First-principles data

| Formula | Theory | Remark | c$_v$ (harmonic, 100 K) [kJ/(kg K)] | c$_v$ (harmonic, 150 K) [kJ/(kg K)] | c$_v$ (harmonic, 200 K) [kJ/(kg K)] | c$_v$ (harmonic, 250 K) [kJ/(kg K)] | c$_v$ (harmonic, 300 K) [kJ/(kg K)] | c$_v$ (harmonic, 400 K) [kJ/(kg K)] |
|---|---|---|---|---|---|---|---|---|
| amorphous Ta50Nb35La15 oxide | r²SCAN+rVV10 | a learned potential made the glass | 0.152 | 0.221 | 0.274 | 0.314 | 0.344 | 0.384 |